Computed values

formula; symmetry; case; method; remark; defect formation enthalpy ΔH_f [eV]
Na2CuAs; No. 63; neutral copper monovacancy (V_Cu), 32-atom cell, chemical potentials of the pure elements; PET-OMat-S (machine-learned potential); -; 0.83
In3AlN3As; No. 6; neutral indium antisite on the aluminum site (In_Al), 32-atom cell, chemical potentials of the pure elements; DFT (PBEsol); -; 2.12
KLaGeSe4; No. 4; neutral potassium self-interstitial (K_i), 28-atom cell, chemical potentials of the pure elements; HSE06 hybrid DFT; doubtful: it includes the strain energy of another functional's geometry; 0.16
Cs2BaSn2Te4; No. 12; neutral barium self-interstitial (Ba_i), 27-atom cell, chemical potentials of the pure elements; PET-OMat-S (machine-learned potential); -; -0.46
Ta3NbV2C3; No. 8; neutral tantalum monovacancy (v_Ta) (site 3 of 3), 27-atom cell, chemical potentials of the pure elements; DFT (PBEsol); -; 5.19
TiTaNb3; P-1; neutral Ti vacancy, 30-atom cell, from the pure elements; optB88-vdW; doubtful: it includes the strain energy of another functional's geometry; 2.72
Pt2S3Se; No. 156; neutral copper interstitial defect (Cu_i), 36-atom cell, chemical potentials of the pure elements; HSE06+D3(BJ); doubtful: it includes the strain energy of another functional's geometry; 1.16
Ca6AuAg; I4/mmm; neutral H interstitial, 32-atom cell, from the pure elements; r2SCAN meta-GGA; -; -0.76
Sc5Sb4Se; No. 71; neutral antimony self-interstitial (Sb_i), 30-atom cell, chemical potentials of the pure elements; DFT (PBEsol); -; 3.21
PrSbTe; P4/nmm; neutral Sb vacancy, Sb-rich; r2SCAN+rVV10; -; 1.06
Ba2NbWO6; No. 225; neutral barium monovacancy (V_Ba), Ba-rich chemical potentials; r2SCAN+U; -; 4.35
Zr6InAl; No. 200; neutral aluminum monovacancy (V_Al), 32-atom cell, chemical potentials of the pure elements; r2SCAN meta-GGA; -; 3.80
Nb3MoCo8; No. 156; neutral nitrogen interstitial defect (N_i), 36-atom cell, chemical potentials of the pure elements; HSE06 hybrid DFT; doubtful: it includes the strain energy of another functional's geometry; -0.39
Pd9Sn2Bi; No. 123; neutral tin antisite on the palladium site (Sn_Pd) (site 3 of 4), 24-atom cell, chemical potentials of the pure elements; r2SCAN meta-GGA; -; 1.90
Ag6SiO4(SO4); No. 141; neutral silver monovacancy (V_Ag), 8e (0, 0.25, 0.11), Ag-rich environment; r2SCAN meta-GGA; -; 0.57
BaCu3O4; No. 65; neutral oxygen monovacancy (V_O), O-rich chemical potentials; r2SCAN meta-GGA; -; 2.73